Simulation summary

scrutinyite-type SnO₂, +2.4% biaxial strain in the (001) plane, other dimensions held by r2SCAN → static dielectric constant κ 12.5 [experimental value: unstrained SnO2 (cassiterite, P42/mnm): static permittivity = 14 (natural mineral grains)]
chalcopyrite ZnSnP₂ (space group I4̄2d) by r2SCAN → static dielectric constant κ 12.8 [experimental value: static permittivity = 10 (chalcopyrite, 300 K)]
FrRb₂Ag₃As₂ (space group R3̄m), on the lattice of FrRb2Ag3P2 by PBEsol (remark: doubtful) → static dielectric constant κ 12.2
Ba10(PO4)6S (space group P-3) by r2SCAN → static dielectric constant κ 11.6
Hg3H2As2O8 (space group C2/c) by r²SCAN and r²SCAN+rVV10 → static dielectric constant κ 10.3
CsAgBr₂ (space group Cmcm) by r²SCAN and r²SCAN+rVV10 → static dielectric constant κ 7.7
Li2CaSiO4 (space group I-42m) by r²SCANh → static dielectric constant κ 8.9
MgMoO4 (space group Cmcm) by r2SCAN → static dielectric constant κ 6.9 [experimental value: MgMoO4 (C2/m): static permittivity = 7.07 (ceramic, microwave frequency)]
WMo₂Se₆ (space group P3m1) by r²SCAN and r²SCAN+rVV10 → static dielectric constant κ 12.1
BaZn(CO₃)F₂ (space group P6₃/m) by r2SCAN → static dielectric constant κ 10.4
Cs₂PbCl₆ (space group P3̄m1) by PBEsol → static dielectric constant κ 7.6
K₂ScTlI₆ (space group R3) by PBEsol → static dielectric constant κ 10.3
LaCuTeS (space group P2₁/c) by r2SCAN → static dielectric constant κ 22.1
quadruple perovskite CaCu₃Mn₄O₁₂ by PBEsol+U → static dielectric constant κ 30.1
BaGa₂O₄ (space group P2₁) by r2SCAN → static dielectric constant κ 10.9
ZnIn₃AsS₄ (space group P1) by r²SCAN+rVV10 → static dielectric constant κ 9.9
gamma-GaSe (space group R3m) by r²SCAN and r²SCAN+rVV10 → static dielectric constant κ 8.9 [experimental value: GaSe (phase not stated): static permittivity = 9.8 (in the basal plane, IR measurements)]
I₈Br₃Cl (space group P1) by r²SCAN+D3(BJ) → static dielectric constant κ 17.2
Na2PdC2 (space group P-3m1) by r2SCAN → static dielectric constant κ 10.6
eskolaite (Cr₂O₃) by r²SCAN+U, with HSE06's ε∞ → static dielectric constant κ 10.1 [experimental value: static permittivity = 11.9]
Na2Cu3Ge4O12 (space group P-1) by r²SCAN and HSE06 → static dielectric constant κ 8.9
Bi6TiV2O16 (space group C2) by r2SCAN → static dielectric constant κ 40.3
Rb₂YScS₄ (space group P3̄m1) by PBEsol → static dielectric constant κ 13.5
Mg₂GeO₄ (space group P3̄m1) by PBEsol → static dielectric constant κ 8.4
BiNi₂ScO₆ (space group R3) by r²SCAN+U and HSE06 → static dielectric constant κ 13.4
LuScCu₂O₂Se₂ (space group P4mm) by PBEsol+U+D3(BJ)-ATM → static dielectric constant κ 21.5
Ba3Zr2S7 (space group I4/mmm) by r²SCAN and r²SCAN+rVV10 → static dielectric constant κ 49.6
BeZn₃Se₄ (space group Pm), +0.8% biaxial strain in the (010) plane by PBEsol → static dielectric constant κ 9.6
jadeite (NaAlSi₂O₆) by r2SCAN → static dielectric constant κ 7.1 [experimental value: static permittivity = 10 (jadeite, 298 K)]
corundum-type In₂O₃ by r2SCAN → static dielectric constant κ 12.1
SmAlO3 (space group Pnma) by r2SCAN → static dielectric constant κ 19.2 [experimental value: static permittivity = 19]
Ca₃MgS₃O (space group Amm2) by PBEsol → static dielectric constant κ 10.6